We ran r²SCAN+rVV10 on a-Si0.263C0.442N0.295:H (5 at.% H, density 2.903 g/cm³) (remark: a learned potential made the glass) and found that its Young's modulus of elasticity is 291.571 GPa, its average coordination number Z is 3.407, its average distance between bonded atoms is 1.654 Å, its formation energy E_f is -0.213 eV/atom and its hydrostatic stress (compression positive) is 4.342 GPa.
We ran DFT (r2SCAN) on Zn4CuSr2Ge3 (P-4m2) and found that its Young's modulus of elasticity is 80.5 GPa, its Poisson's ratio is 0.30, its crystallographic density Dx is 6.11 g cm⁻³, its bulk modulus B is 67.0 GPa, its Pugh's ductility index (B/G) is 2.17 and its speed of sound (longitudinal) is 4.21 km/s.
We ran r²SCAN+rVV10 on a-SiC0.5N0.674 (density 2.801 g/cm³) (remark: a learned potential made the glass) and found that its Young's modulus of elasticity is 260.878 GPa, its average distance between bonded atoms is 1.845 Å, its formation energy E_f is -0.468 eV/atom and its hydrostatic stress (compression positive) is -9.916 GPa.
We ran DFT (r2SCAN) on InPtSc (P-62m) and found that its Young's modulus of elasticity is 98.9 GPa, its Poisson's ratio is 0.36, its crystallographic density Dx is 10.1 g cm⁻³, its bulk modulus B is 114 GPa, its universal anisotropy is 1.0 and its Pugh's ductility index (B/G) is 3.31.
We ran DFT (r2SCAN) on Zr4AuC2P (P-6m2) and found that its Young's modulus of elasticity is 202 GPa, its Poisson's ratio is 0.30, its crystallographic density Dx is 7.80 g cm⁻³, its bulk modulus B is 166 GPa and its Pugh's ductility index (B/G) is 2.14.